Computed values

According to HSE06 + SOC, p-type carriers in Ca5GeSe6 (No. 12) has a (S²σ/τ)_max at T = 300 K of 11 ×10¹⁰ W/(m K² s), a (S²σ/τ)_max at T = 600 K of 20 ×10¹⁰ W/(m K² s) and a (S²σ/τ)_max at T = 900 K of 23 ×10¹⁰ W/(m K² s).

At the r²SCAN with HSE06 band edges level, O vacancy in Bi2O2S (I4/mmm) (in the growth that favours it most) (remark: further charges may be stable; By its imaginary polar vibration the perfect crystal would distort at 0 K, and these numbers are for the undistorted form) shows an energy of defect formation with the Fermi level at the gap centre of -0.34 eV.